Calculated properties

C, Sn migration by the interstitial mechanism, diamond-cubic, charge +2; RPA+ on HSE06's orbitals (remark: r2SCAN's barrier changed by -0.55 eV from the smaller supercell to the larger, so it may not be converged in the cell's size; In r2SCAN a form with the displaced host atom further from the guest, or the host further rearranged, lies up to 0.5 eV below the lowest compact form; In earlier runs, with structures that HSE06 relaxed itself, its barrier was 4.29 eV, so r2SCAN's may not suit this or the later methods; HSE06's own value at that k-point differs by 0.38 eV from that with the cell's usual sampling, so the defect's levels disperse or its state differs); barrier to long-range migration in 3D 3.96 eV
orthorhombic disilicon dinitride oxide, Cl_i diffusion, charge state -1; r2SCAN meta-GGA; energy barrier for migration along [0 0 1] 0.61 eV
monoclinic hafnium dioxide, C_i diffusion, charge state +4; r2SCAN meta-GGA; energy barrier for migration along [0 0 1] 0.69 eV; upper-bound estimate of the (1 0 0) in-plane migration energy barrier 1.38 eV; upper limit on E_mig for 3D diffusion 3.23 eV
monoclinic zirconium oxide, Ni_i diffusion, charge state +2; HSE06 hybrid DFT (remark: At the highest saddle the closed shell isn't the lowest electronic state; If the spin changes on the way, to 2 unpaired electrons, the barrier in r2SCAN could be as low as 3.06 eV; If the spin changes on the way, to 2 unpaired electrons, the barrier in HSE06 could be as low as 2.79 eV); migration energy in the (1 0 0) plane 3.63 eV
zinc-blende ZnSe, W_i diffusion, charge state +3, unpaired electrons: 3; r2SCAN meta-GGA; E_mig for 3D diffusion 1.39 eV
Pb2Ti3O8 (lead titanium oxide) [#12], lead vacancy migration, ion charge: 2, path: the easiest; HSE06 on a learned potential's paths; migration barrier 1.01 eV
rutile titania, Al_i diffusion, charge state +3; r2SCAN meta-GGA; energy barrier for migration along [0 0 1] 0.34 eV; upper limit on E_mig for 3D diffusion 1.59 eV
BAs, S migration by the vacancy mechanism, zinc-blende, on As's site, paired with a vacancy of As, charge 0; r2SCAN meta-GGA (remark: In r2SCAN the search met a form with two or more host atoms on other elements' sites, 4.0 eV under the path's top; The program warned of excitonic_instability at the lowest form or on the highest hop, so an electronic state may not be the lowest; At the highest saddle the closed shell isn't the lowest electronic state; this method missed its lab check); barrier to long-range migration in 3D 6.45 eV
bixbyite indium sesquioxide, vacancy-mediated gallium diffusion on the indium sublattice, charge state -3; r2SCAN meta-GGA; E_mig for 3D diffusion 1.87 eV; highest transition-state energy among solute hops 1.63 eV
zinc-blende boron nitride, Sn_i diffusion, charge state +2; RPA+ on HSE06's orbitals (remark: this method missed its lab check); barrier to long-range migration in 3D 7.07 eV
HfSiO4, N migration by the vacancy mechanism, zircon-type, on O's site, paired with a vacancy of O, charge +1; r2SCAN meta-GGA (remark: In r2SCAN a form with the empty site further from the guest, or the host further rearranged, lies up to 0.4 eV below the lowest compact form; this method missed its lab check); migration energy barrier in the [1 0 0] direction 2.16 eV